r2SCAN gives NaPt2Cu3 intermetallic (P6/mmm, hexagonal) a density of 10.88 g/cm³, a cohesive energy of 4.13 eV/atom and a states at Fermi level of 0.38 per eV per atom.

PBEsol predicts that ordered Sc0.5Ga0.5N (P3m1, trigonal) has a bulk modulus of 157 GPa.

r2SCAN predicts that CuSrSF (Cmme, orthorhombic) has a change of the mean refractive index with pressure of 10.31 10⁻³ per GPa, a largest stress-optic coefficient of 24.9 per TPa and a largest acousto-optic figure of merit for longitudinal sound of 23.2 10⁻¹⁵ s³/kg.

r2SCAN+rVV10 predicts that Ba2C6As (P-3m1, trigonal) has a share of sunlight that a flat surface absorbs of 64 %, a plasmonic quality −ε1/ε2 at 1550 nm of 1.74, a reflectance at 1550 nm of 68 % and a contrast of the reflectance between polarisations at 1550 nm of 59 points.

r2SCAN predicts that the strontium rhodium arsenide SrRh6As4 (P-6m2, hexagonal) has a density of 9.57 g/cm³, an energy above competing phases of 11 meV/atom, a cohesive energy of 4.85 eV/atom and a states at Fermi level of 0.48 per eV per atom.

PBE predicts that Ag2P2Te3S3 (Cm, monoclinic) has an energy of formation of 0.00 eV per atom.

Experiment gives Fe2GeO4 (Fd-3m) a density of 5.51 g/cm³ (spinel, calculated from cell). r2SCAN+U predicts that Fe2GeO4 (Fd-3m) has a density of 5.50 g/cm³ and an energy above competing phases of -43 meV/atom.

PBEsol predicts that alpha-Zr2N2S has a mean electron mass of 0.42 electron masses.